First-principles data

trigonal strontium calcium zinc silicide (SrCaZn₂Si₂) (P3̄m1) | optB88-vdW | cell volume: 136.1 Å³ | number of formula units Z: 1